Sc3Rh2Ga9 (Immm, no. 71) by DFT-r2SCAN -> ρλ along the worst axis 27.0 ×10⁻¹⁶ Ω m²
Sr6PtAu5 (Cmmm, no. 65) by DFT-r2SCAN -> ρλ along the worst axis 12.9 ×10⁻¹⁶ Ω m²